Simulation summary

Sc6InN7 in I4/mmm
functional: DFT-r2SCAN
volume of the unit cell (28 atoms): 324.0 Å³